Calculated properties

Crystal, Space group, Functional, Remark, Result
CuSO4, P-42c, DFT-PBEsol, other calculations of this phase find no net moment, net moment 1.00 μB/formula unit
C2 Li2 Ni2 Rh1, "Pbam, no. 55", DFT-PBE, -, net moment per formula unit 0.00 μB
TbFeO3, Pnma, HSEsol, in its own antiferromagnetic order; 4f moments left out, net magnetic moment 0.00 μB/formula unit
Ge2 Se5, "P2/c, no. 13", r²SCAN+rVV10, -, total magnetic moment 0.00 μB per formula unit
MgPo (magnesium polonide), "P42/mnm, no. 136", HSEsol, -, total spin moment 0.00 μB per formula unit
AlB2-type calcium disilicide, -, DFT-r2SCAN, -, net moment 0.00 μB/formula unit
Co1 Cu1 In2 Se5, "Pm, no. 6", r²SCAN+rVV10, -, total spin moment 0.08 μB per formula unit
Fe3 Pt1, "P4/mmm, no. 123", OFR2, -, total magnetic moment per formula unit 8.72 μB